First-principles data

r²SCAN predicts that Ni$_2$YSrP$_2$ (#194) has a unit cell volume of 219.5 Å³ and a number of atoms in the cell of 12.

GGA-PBEsol predicts that AlZr$_2$Ti (#139) has a unit cell volume (Z = 2) of 152.6 Å³.

GGA-PBEsol predicts that AgHgInTe3 (Cm) has a unit cell volume (Z = 2) of 402.7 Å³.

r²SCAN gives GeNb2O6 (Pnma) a unit cell volume of 493.2 Å³ and a number of atoms in the cell of 36.

SevenNet-l3i5+D3(BJ) (machine-learned potential) predicts that tetragonal perovskite strontium hafnate has a unit cell volume (20 atoms) of 273.5 Å³ and a volume per atom of 13.67 Å³.

r²SCAN predicts that AlGa$_3$O$_6$ (#146) has a unit cell volume (hexagonal axes) of 281.5 Å³, a number of formula units Z of 3 and a volume per atom of 9.383 Å³.

PET-MAD-S 1.6 (machine-learned potential) gives Al$_7$Ga (#166) a unit cell volume (hexagonal axes) of 385.1 Å³, a number of formula units Z of 3 and a volume per atom of 16.05 Å³.

GGA-PBE gives In$_2$Cu$_2$PdNi (#187) a unit cell volume of 94.70 Å³ and a number of atoms in the cell of 6.